Calculated properties

cubic Mg2Ni6Ga5 (space group Pm-3) by r2SCAN => rigidity modulus 62 GPa, E-modulus 161 GPa
orthorhombic ZrFe2SiC (space group Cmcm) by r2SCAN => rigidity modulus 86.1 GPa, E-modulus 222 GPa, transverse contraction ratio 0.29, mass per unit volume 6.44 g cm⁻³, hydrostatic bulk modulus 178 GPa, AU 0.31